formula  symmetry  theory  cell volume V [Å³]  number of formula units Z
hexagonal GaNi$_{2}$Y  P6$_{3}$/mmc  r2SCAN+rVV10  128.8  2